Simulation summary

Q: What does r²SCAN give for a (010)-oriented surface of Na<sub>2</sub>ZnO<sub>4</sub>H<sub>4</sub> (P2<sub>1</sub>/c) (terminated by H over Na, H (out of OH<sub>2</sub>), O, OH (out of OH<sub>2</sub>) and OH)?
A: The E<sub>CBM</sub> − E<sub>SS</sub> (lowest unoccupied surface state) is 0.14 eV and the isotropic part of the surface stress tensor (positive for tension) is 0.4 N/m.

Q: What does r²SCAN+U give for the (010) surface of AgNiF3 (Cmcm) (ending in Ag over 2 F)?
A: The E<sub>CBM</sub> − E<sub>SS</sub> (lowest unoccupied surface state) is 0.69 eV and the isotropic part of the surface stress tensor (positive for tension) is -1.0 N/m.